| compound | space group | functional | plasma frequency [eV] | rms Fermi velocity [×10⁵ m/s] | resistivity times mean free path [×10⁻¹⁶ Ω m²] | lowest plasma frequency [eV] | highest plasma frequency [eV] | resistivity times mean free path along best axis [×10⁻¹⁶ Ω m²] |
|---|---|---|---|---|---|---|---|---|
| AgNi₂Se₃ | P3̄m1, #164 | DFT (r2SCAN) | 1.07 | 3.02 | 147 | 0.66 | 1.23 | 116 |
| Sc4AsTe3 | I4/mmm | DFT (r2SCAN) | 3.91 | 5.46 | 18.1 | 1.97 | 4.58 | 13.4 |
| BiNNd₂ | P4/nmm, #129 | r²SCAN+rVV10 | 1.35 | 3.83 | 108 | 1.31 | 1.43 | 97.2 |
| La₃N₂ | R3̄m, #166 | r²SCAN+rVV10 | 3.20 | 3.78 | 19.2 | 2.52 | 3.49 | 16.5 |
| AlPt₆Sc | P4/mmm, #123 | DFT (r2SCAN) | 4.58 | 4.32 | 11.2 | 4.39 | 4.67 | 10.8 |
| Ge₃Te₄ | R3̄m, #166 | r²SCAN+rVV10 | 4.29 | 5.63 | 16.6 | 3.42 | 4.66 | 15.0 |
| Ag₂AuGe | C2/c, #15 | DFT (r2SCAN) | 6.78 | 10.3 | 11.8 | 5.60 | 8.15 | 8.87 |
| Hf₂Pd₂Sc | P4/mbm, #127 | DFT (r2SCAN) | 2.81 | 2.67 | 17.5 | 2.46 | 2.97 | 15.8 |
| AgPd₂Y₄ | R3̄m, #166 | DFT (r2SCAN) | 3.71 | 4.53 | 16.9 | 3.63 | 3.86 | 15.4 |
| ordered Mg₀.₉₃₇₅Zn₀.₀₆₂₅ | P6̄m2, #187 | DFT (r2SCAN) | 6.20 | 9.38 | 12.7 | 6.19 | 6.22 | 12.5 |
| Au₅Bi | Cmmm, #65 | DFT (r2SCAN) | 5.95 | 9.02 | 13.3 | 5.44 | 6.47 | 11.2 |
| cobalt distannide | C2/m, #12 | DFT (r2SCAN) | 4.61 | 6.31 | 17.4 | 3.65 | 5.32 | 11.7 |